First-principles data

- InAl<sub>5</sub>As<sub>3</sub>Bi<sub>3</sub> (P3m1, no. 156): MACE-MPA-0 (machine-learned potential) E<sub>form</sub> -0.11 eV/atom
- BaCaSnF<sub>8</sub> (Cm, no. 8): r2SCAN meta-GGA E<sub>form</sub> -3.54 eV/atom
- LiGaSe<sub>2</sub> (lithium gallium selenide) (P-4m2, no. 115): vdW-DF-C09 E<sub>form</sub> -0.90 eV/atom
- Ga<sub>4</sub>P<sub>3</sub>F<sub>3</sub> (Cm, no. 8): r2SCAN meta-GGA E<sub>form</sub> -1.37 eV/atom
- Al<sub>3</sub>PSb<sub>2</sub> (P3m1, no. 156): r2SCAN+D3(BJ)-ATM E<sub>form</sub> -0.32 eV/atom
- Li4BaN2 (I41/amd): r2SCAN meta-GGA E<sub>form</sub> -0.49 eV/atom
- YNi2B6 (Immm): r2SCAN meta-GGA E<sub>form</sub> -0.40 eV/atom
- CaRhPd<sub>2</sub>B (P4/mmm, no. 123): r2SCAN meta-GGA E<sub>form</sub> -0.62 eV/atom